DFT results

Within r2SCAN+DMFT at 600 K with a fixed double counting, VPt3 (P6_3/mmc, no. 194) (double counting: fixed, bands: r2scan, kelvin: 600) (remark: with mostly assumed scattering) is found to have a paramagnet's power factor at 600 K by DMFT of 0.1 μW/(cm K²) and a paramagnet's electronic thermal conductivity at 600 K by DMFT of 28.1 W/(m K).